First-principles data

r2SCAN+rVV10 predicts that Cs₂S₂ in Immm, no. 71 has a ΔE_hull of 12 meV atom⁻¹, a cohesive energy of 3.08 eV per atom and a volumetric mass density of 3.30 g cm⁻³. When it is measured, the density is 3.83 g/cm³.
r2SCAN+rVV10 gives Fr₂PtSe₂ in Immm, no. 71 a ΔE_hull of 0.0 meV atom⁻¹, a volumetric mass density of 8.08 g cm⁻³ and a formation energy with SOC of -1.013 eV per atom.
r2SCAN+rVV10 predicts that TlSrTeI in R3m, no. 160 has a ΔE_hull of 33 meV atom⁻¹, a cohesive energy of 3.41 eV per atom, a volumetric mass density of 5.62 g cm⁻³ and a formation energy with SOC of -1.310 eV per atom.
DFT (r2SCAN) predicts that Ca₃NbN₃ in Cmcm, no. 63 has a ΔE_hull of 5 meV atom⁻¹, a cohesive energy of 5.07 eV per atom and a volumetric mass density of 3.55 g cm⁻³.
r2SCAN+rVV10 gives C16H12CuN4O4 in C2/c a ΔE_hull of 217 meV atom⁻¹, a cohesive energy of 5.25 eV per atom and a volumetric mass density of 1.78 g cm⁻³.
r2SCAN+rVV10 gives C₁₂H₈O₄ in P1̄, no. 2 a ΔE_hull of 192 meV atom⁻¹, a cohesive energy of 5.45 eV per atom and a volumetric mass density of 1.43 g cm⁻³.
DFT (r2SCAN) gives TlNpF₅ in Immm, no. 71 a ΔE_hull of 102 meV atom⁻¹, a cohesive energy of 4.90 eV per atom, a volumetric mass density of 5.24 g cm⁻³ and a formation energy with SOC of -3.325 eV per atom.
DFT (r2SCAN) predicts that TlHg₂PdF₈ in P1̄, no. 2 has a ΔE_hull of 73 meV atom⁻¹, a cohesive energy of 2.77 eV per atom, a volumetric mass density of 7.41 g cm⁻³ and a formation energy with SOC of -1.575 eV per atom.